DFT results

At the r²SCAN level, La2 O5 Pd2 (P4_2/m) (at 600 K) shows a frequency ω at which the normalized cumulative κ_L of 100 nm grains reaches 50% of 70 cm⁻¹ and a frequency ω at which the normalized cumulative κ_L of 100 nm grains reaches 90% of 203 cm⁻¹.
According to r²SCAN, γ-aluminum hydride (at 300 K) has a frequency ω at which the normalized cumulative κ_L of 100 nm grains reaches 50% of 125 cm⁻¹ and a frequency ω at which the normalized cumulative κ_L of 100 nm grains reaches 90% of 253 cm⁻¹.
According to r²SCAN, Ca1 Ir2 P2 (P3_221) (at 300 K) has a frequency ω at which the normalized cumulative κ_L of 100 nm grains reaches 50% of 60 cm⁻¹ and a frequency ω at which the normalized cumulative κ_L of 100 nm grains reaches 90% of 116 cm⁻¹.
At the r²SCAN level, Bi1 Ir1 P1 (P2_1/c) (at 600 K) shows a frequency ω at which the normalized cumulative κ_L of 100 nm grains reaches 50% of 69 cm⁻¹ and a frequency ω at which the normalized cumulative κ_L of 100 nm grains reaches 90% of 117 cm⁻¹.
At the r²SCAN level, Cr1 Ga1 Se3 (Pnma) (at 600 K) shows a frequency ω at which the normalized cumulative κ_L of 100 nm grains reaches 50% of 60 cm⁻¹ and a frequency ω at which the normalized cumulative κ_L of 100 nm grains reaches 90% of 103 cm⁻¹.
At the r²SCAN level, Ba2ZrSnO6 (Fm-3m) (at 600 K) shows a frequency ω at which the normalized cumulative κ_L of 100 nm grains reaches 50% of 141 cm⁻¹ and a frequency ω at which the normalized cumulative κ_L of 100 nm grains reaches 90% of 315 cm⁻¹.
At the r²SCAN level, Cu1 In1 O8 W2 (C2/c) (at 300 K) shows a frequency ω at which the normalized cumulative κ_L of 100 nm grains reaches 50% of 63 cm⁻¹ and a frequency ω at which the normalized cumulative κ_L of 100 nm grains reaches 90% of 316 cm⁻¹.
According to r²SCAN, B1 Li1 O5 U1 (P2_1/c) (at 300 K) has a frequency ω at which the normalized cumulative κ_L of 100 nm grains reaches 50% of 53 cm⁻¹ and a frequency ω at which the normalized cumulative κ_L of 100 nm grains reaches 90% of 191 cm⁻¹.